First-principles data

Crystal	Space group	Method	Result
Pd4Ag7Au	P-1, triclinic	r²SCAN	ħω_p 5.69 eV; square root of the mean-square Fermi velocity 8.34 ×10⁵ m/s; bulk resistivity × electron mean free path 13.3 ×10⁻¹⁶ Ω m²; plasma frequency along the direction where it is lowest 5.29 eV; largest intraband plasma frequency 6.04 eV; resistivity scaling figure of merit ρλ for the best axis 12.2 ×10⁻¹⁶ Ω m²
Ba2AgO2Cl	R-3m, rhombohedral	r2SCAN+rVV10	effective hole mass parallel to the ab plane 5.1 mₑ; effective mass of holes in the c direction 19 mₑ
Be2SnSiAs4	I-4, tetragonal	G0W0@r2SCAN	calculated QP gap at the G0W0 level 1.52 eV
Ni2Cu2Ga	C2/m	r²SCAN	imaginary dielectric function ε2 (interband only) at 3 eV 9.9; imaginary dielectric function ε2 (interband only) at 5 eV 8.3